r2SCAN gives CsSiI3 (R3m) a net moment of 0.00 μB/formula unit.
r2SCAN predicts that Ru₂Co₂NiAl₅ (#38) has a net moment of 0.47 μB/formula unit.
HSE06 gives ThCr2Si2-type BaZn₂P₂ a net moment of 0.00 μB/formula unit.
B3LYP predicts that C16 Zr₂Ni (#140) has a net moment of 0.00 μB/formula unit.
HSE06 gives Fe₃CoPdCu (#156) (remark: another spin order may be lower) a net moment of 10.96 μB/formula unit.
r²SCAN+rVV10 predicts that CdBe3Te4 (I-42m) has a net moment of 0.00 μB/formula unit.
r2SCAN predicts that GaAlO₃ (#161) has a net moment of 0.00 μB/formula unit.
r²SCAN+rVV10 predicts that orthorhombic KCaCl₃ has a net moment of 0.00 μB/formula unit.
HSE06+D3 predicts that CdPo (#216) has a net moment of 0.00 μB/formula unit.
r2SCAN gives CsTi₁₈Mo₃C₁₈O₆ (#189) a net moment of 0.00 μB/formula unit.
r2SCAN predicts that Ti2CdB2 (P-6m2) has a net moment of 0.00 μB/formula unit.
HSE06 gives RuCo3CuAl3 (P4mm) (remark: another spin order may be lower) a net moment of 4.61 μB/formula unit.
MVS predicts that Fe₃C (#167) has a net moment of 7.11 μB/formula unit.
r²SCAN+rVV10 gives BaLa₃Te₄ (#166) a net moment of 0.00 μB/formula unit.
r2SCAN gives Ce₂ThS₃ (#164) a net moment of 0.00 μB/formula unit.
r2SCAN predicts that HfSn₂O₆ (#136) has a net moment of 0.00 μB/formula unit.